HfTi3Ga4Sb4 (space group I4mm, tetragonal) | HISS | unit cell volume: 470.3 Å³ | number of formula units Z: 2
TmAg3Cl6 (space group R-3, rhombohedral) | r²SCAN | cell volume (hexagonal axes, Z = 3): 742.8 Å³ | volume per atom: 24.76 Å³
face-centered cubic Au | revPBE | unit cell volume (4 atoms): 73.22 Å³
HfZrVN3 (space group I4mm) | PBEsol | unit-cell volume: 129.3 Å³ | number of atoms in the cell: 12
Ca7Ag16CdTe16 (space group P2/m, monoclinic) | HSEsol | unit cell volume (Z = 1): 1057 Å³
HfZrNb2Ga2 (space group P4/nmm, tetragonal) | PBEsol | unit-cell volume (12 atoms): 218.1 Å³ | volume per atom: 18.17 Å³
ZrHfZn4 (space group F-43m) | MACE-MPA-0 (machine-learned potential) | cell volume: 398.7 Å³ | number of formula units Z: 4
LuScN2 (space group P4/mmm, tetragonal) | r2SCAN+rVV10 | volume of the unit cell: 49.08 Å³ | number of formula units Z: 1
FeGeSbO6 (space group P-31c, trigonal) | r2SCAN+U | cell volume (18 atoms): 189.0 Å³
SnSiGe2 (space group P-4m2, tetragonal) | MACE-MPA-0 (machine-learned potential) | unit cell volume (16 atoms): 400.3 Å³
Sc3InGaN5 (space group Imm2) | HSE06 | unit-cell volume: 223.9 Å³ | number of atoms in the cell: 20 | volume per atom: 11.20 Å³
Cs2SnTe3 (space group Cmcm, orthorhombic) | PBE | unit-cell volume (Z = 4): 1302 Å³
SrPtCuZn (space group R3m, rhombohedral) | optB88-vdW | volume of the unit cell (hexagonal axes, 12 atoms): 262.7 Å³
C8H11ClCuN2O3S (space group P-1) | r2SCAN+rVV10 | cell volume V: 515.2 Å³ | number of formula units Z: 2
LiSr4Nb3O12 (space group Im-3m, cubic) | PBEsol | volume of the conventional unit cell: 512.3 Å³ | number of formula units Z: 2 | volume per atom: 12.81 Å³
MnBe (space group Pm-3m, cubic) | r²SCAN | unit cell volume: 20.26 Å³ | number of formula units Z: 1